First-principles data

[DFT (r2SCAN)] VRh on ZnTe(001): γ_int = 0.94 J/m^2